Computed values

CaSn2O5 (Cmcm, #63) | hybrid DFT (HSE06) | calculated min. direct gap 3.36 eV | crystal density 5.23 g/cc | energy above the lowest-energy combination of other phases 80 meV per atom